Au3NbSeTe3 (R3m)
functional: GGA-PBEsol
remark: doubtful
electron effective mass: 0.55 m_e

CsCoRhF6 (Imma, orthorhombic)
functional: r²SCAN+U
electron effective mass: 2.90 m_e

Rb2InBiCl6 (R3, rhombohedral), fixed K2InBiCl6 cell
functional: GGA-PBEsol
electron effective mass: 0.45 m_e

IrSi4O10 (P4/ncc, tetragonal)
functional: BEEF-vdW
remark: doubtful
electron effective mass: 5.40 m_e

rh-In2O3
functional: HSE06 with spin-orbit coupling where it matters, over all directions
electron effective mass: 0.21 m_e
lab value: In2O3 (Ia-3): electron mass 0.3 m_e (crystalline)

K2NaAlO3 (Cmme, orthorhombic)
functional: r²SCAN
electron effective mass: 0.44 m_e

Li2ScPuS4 (P2/m, monoclinic)
functional: r²SCAN
electron effective mass: 7.50 m_e

Rb2BaPb2S4 (C2/m, monoclinic)
functional: r²SCAN+rVV10
electron effective mass: 0.43 m_e

Ba2AcMoO6 (P21/c, monoclinic)
functional: r²SCAN+U
electron effective mass: 1.00 m_e

Al2SSe2 (I41md), at 4 GPa
functional: TM
electron effective mass: 0.35 m_e

Ir(HF2)F4 (C2/m, monoclinic)
functional: r²SCAN+rVV10
electron effective mass: 22.00 m_e

Eu2GeS4 (P21/m, monoclinic)
functional: r²SCAN
electron effective mass: 0.62 m_e